compound	symmetry	method	remark	magnetic moment [μB per formula unit]
LiNbN₂	#122	r²SCAN	-	0.00
Na₂ZnFeF₆	#38	HSE06	another spin order may be lower	4.0
InGeMoO₆	#102	r2SCAN+U	-	0.00
MnPd₈	#139	PBEsol+SOC	-	5.32
BiCrMoO₆	#102	r²SCAN	another spin order may be lower	3.01
LiLaSn₂	#11	r²SCAN	-	0.00
Ti₃Ir₂CoAl₃	#189	GGA-PBEsol	-	0.30
Ti2Cd5Zn2B2	P-6m2	r²SCAN	-	0.00
CrPtTe₄	#164	GGA-PBEsol	another spin order may be lower	2.74
CaMgPH	P3m1	r²SCAN	-	0.00
beta-BaZn₂As₂	-	r2SCAN+rVV10	-	0.00
VPt₆Sb	#123	r²SCAN	-	2.07
Mg₂Ga₂(CN₂)₅	#1	r2SCANh	-	0.00
W₂Mn₃Au	#194	AM05	another spin order may be lower	1.37
CuTcI₆	#12	r2SCAN+rVV10	-	0.00
La2MgCoO6	R-3	r2SCAN+U	-	0.00